Calculated properties

| Formula | Space group | System | Functional | Result |
|---|---|---|---|---|
| Cd2HgSe3 | P-4m2 | - | DFT-PBEsol | lowest optical phonon at the zone centre (negative if imaginary) 22.18 cm⁻¹ |
| WMo2 | Fd-3m | on the lattice of WCr2 | DFT-r2SCAN | lowest optical phonon at the zone centre (negative if imaginary) 135.0 cm⁻¹ |
| MgZn3Se2Te2 | Pm, no. 6 | on the lattice of CdZn3Se2Te2 | DFT-HSE06 | lowest optical phonon at the zone centre (negative if imaginary) 47.17 cm⁻¹ |
| Mg6SnO8 | Fm-3m | - | DFT-r2SCAN | lowest optical phonon at the zone centre (negative if imaginary) 178.8 cm⁻¹; mean electronic relative permittivity 3.076; long-wavelength refractive index (mean over directions) 1.754; birefringence (extraordinary less ordinary index) 0.000 |
| BaZnGe | P6_3/mmc, no. 194 | +2.4% biaxial strain in the (0001) plane, other dimensions held | DFT-PBEsol | lowest optical phonon at the zone centre (negative if imaginary) 60.96 cm⁻¹ |
| TiZrCu2 | P4mm, no. 99 | - | DFT-r2SCAN | lowest optical phonon at the zone centre (negative if imaginary) 152.2 cm⁻¹ |
| BaBiS3 | Imma, no. 74 | - | DFT-PBEsol | lowest optical phonon at the zone centre (negative if imaginary) -60.99 cm⁻¹ |
| TiAg | Pmma, no. 51 | - | PET-OMat-S (machine-learned potential) | lowest optical phonon at the zone centre (negative if imaginary) 89.60 cm⁻¹ |
| Y2Zn | I4/mcm, no. 140 | - | MACE-MPA-0 (machine-learned potential) | lowest optical phonon at the zone centre (negative if imaginary) 45.14 cm⁻¹ |
| CaTi2O5 | C2, no. 5 | - | MACE-MPA-0 (machine-learned potential) | lowest optical phonon at the zone centre (negative if imaginary) -76.52 cm⁻¹ |
| SrCa2SiCl2 | Immm | on the lattice of SrPb2SiCl2 | r2SCAN+rVV10 | lowest optical phonon at the zone centre (negative if imaginary) -42.74 cm⁻¹ |
| InGa2AsSb2 | P3m1, no. 156 | - | DFT-HSE06 | lowest optical phonon at the zone centre (negative if imaginary) 38.17 cm⁻¹ |
| GaAl3As2PSb | Pm | +1% biaxial strain in the (001) plane | DFT-r2SCAN | lowest optical phonon at the zone centre (negative if imaginary) 60.46 cm⁻¹ |
| Tl2SiSe3 | P-1 | -2.4% biaxial strain in the (001) plane | DFT-PBEsol | lowest optical phonon at the zone centre (negative if imaginary) 25.04 cm⁻¹ |
| Nb7Mo | I4/mmm, no. 139 | - | DFT-PBEsol | lowest optical phonon at the zone centre (negative if imaginary) 112.0 cm⁻¹ |
| Sc3SeTe2 | Immm, no. 71 | - | DFT-HSE06 | lowest optical phonon at the zone centre (negative if imaginary) 53.75 cm⁻¹ |
| Zn2SnGeBi4 | I-4 | - | DFT-r2SCAN | lowest optical phonon at the zone centre (negative if imaginary) 31.21 cm⁻¹ |
| Be2Hg4TeSe5 | Cm | -1.5% biaxial strain in the (001) plane | DFT-HSE06 | lowest optical phonon at the zone centre (negative if imaginary) 28.80 cm⁻¹ |
| Pb4SnTe5 | R-3m | -3% biaxial strain in the (0001) plane | DFT-PBEsol | lowest optical phonon at the zone centre (negative if imaginary) 33.89 cm⁻¹ |
| Ir2PdMg3 | Cmmm, no. 65 | - | DFT-r2SCAN | lowest optical phonon at the zone centre (negative if imaginary) 61.80 cm⁻¹ |
| Ti4AuZn | P4/mmm, no. 123 | - | DFT-PBEsol | lowest optical phonon at the zone centre (negative if imaginary) 82.92 cm⁻¹ |
| CrIr5 | Cmmm, no. 65 | - | DFT-HSE06 | lowest optical phonon at the zone centre (negative if imaginary) 119.4 cm⁻¹ |
| Nb2Ta | C2/m, no. 12 | +0.5% uniaxial strain along [100] | DFT-HSE06 | lowest optical phonon at the zone centre (negative if imaginary) 137.5 cm⁻¹ |
| MnNi5 | P-6m2, no. 187 | - | DFT-PBEsol | lowest optical phonon at the zone centre (negative if imaginary) 72.15 cm⁻¹ |